| formula | symmetry | method | electrical resistivity of a square nanowire 8 nm wide at 300 K (r2SCAN) [μΩ-cm] |
|---|---|---|---|
| hafnium titanium tin boride Hf3Ti2SnB8 | P-6m2, No. 187 | r²SCAN | 26.3 |